L12 Pt$_{3}$Al by DFT (r2SCAN) → cell volume (4 atoms) 58.84 Å³
CuAu-ordered AlGaAs$_{2}$ in P-4m2, no. 115 by DFT-PBE → cell volume 94.43 Å³, number of formula units Z 1
NiCuS$_{4}$ in C2/c, no. 15 by r²SCAN+rVV10 → cell volume (Z = 4) 415.2 Å³
NpS in Fm-3m, no. 225 by PET-OMat-S (machine-learned potential) → cell volume 166.7 Å³, number of atoms in the cell 8, volume per atom 20.84 Å³
Hf$_{3}$Zr$_{2}$N$_{4}$ in C2/m, no. 12 by PET-OMAD-S (machine-learned potential) → cell volume (18 atoms) 230.9 Å³, volume per atom 12.83 Å³
Li$_{8}$Zn$_{5}$Si$_{3}$ in R3m, no. 160 by r²SCAN+rVV10 → cell volume (hexagonal axes) 691.7 Å³, number of formula units Z 3, volume per atom 14.41 Å³
Ba$_{4}$Cu$_{2}$InVO$_{10}$ in Fmm2, no. 42 by DFT (r2SCAN) → cell volume (72 atoms) 1088 Å³, volume per atom 15.11 Å³
CsFeO$_{2}$ in P6$_{3}$22, no. 182 by r²SCAN+U → cell volume 306.9 Å³, number of formula units Z 4
Y$_{2}$PdAg in P4/mmm, no. 123 by DFT-PBEsol → cell volume (4 atoms) 87.51 Å³
orthorhombic antiperovskite Ca$_{3}$SiO in Pnma, no. 62 by DFT (r2SCAN) → cell volume (Z = 4) 415.2 Å³, volume per atom 20.76 Å³
LiCa$_{5}$Zn$_{5}$Sn in Imm2, no. 44 by DFT (r2SCAN) → cell volume 559.8 Å³, number of atoms in the cell 24
Pa$_{3}$Cr$_{2}$Si$_{3}$ in Cmcm, no. 63 by DFT (r2SCAN) → cell volume 607.7 Å³, number of atoms in the cell 32, volume per atom 18.99 Å³
CoAl$_{2}$ in I4/mmm, no. 139 by EAM (force field) (remark: doubtful: it relaxed to a cell whose proportions differ from the given one's by over 8%) → cell volume 91.22 Å³, number of atoms in the cell 6, volume per atom 15.20 Å³
Al$_{4}$Te$_{2}$SeS in Pm, no. 6 by DFT (LDA) → cell volume 210.1 Å³, number of atoms in the cell 8
RhZn$_{3}$As$_{3}$ in C2/m, no. 12 by r²SCAN+rVV10 → cell volume (Z = 4) 511.6 Å³
Y$_{2}$GeAs in Cmcm, no. 63 by r²SCAN+rVV10 → cell volume (Z = 4) 378.9 Å³, volume per atom 23.68 Å³
KScHf2O6 in Pmm2 by DFT (r2SCAN) → cell volume (Z = 1) 140.0 Å³
PtRh$_{4}$Ti$_{5}$ in P4/mmm, no. 123 by DFT (r2SCAN) → cell volume (Z = 1) 149.5 Å³, volume per atom 14.95 Å³
TaSnS$_{2}$Se$_{2}$ in P3m1, no. 156 by PBE+D3(BJ) → cell volume (6 atoms) 129.0 Å³
GaInPSb in Pmm2 by PET-OMAD-S (machine-learned potential) → cell volume 107.1 Å³, number of atoms in the cell 4
Ce2NBi in P4/nmm by DFT-PBEsol → cell volume (8 atoms) 192.9 Å³
NaLiGe2Si2N6 in Cm by PET-OMAD-S (machine-learned potential) → cell volume 265.6 Å³, number of formula units Z 2
CuIrNiAl in R3m, no. 160 by DFT-PBE → cell volume (hexagonal axes) 306.3 Å³, number of formula units Z 6, volume per atom 12.76 Å³
SnMoS$_{4}$ in R3m, no. 160 by DFT (LDA) → cell volume (hexagonal axes) 339.1 Å³, number of atoms in the cell 18, volume per atom 18.84 Å³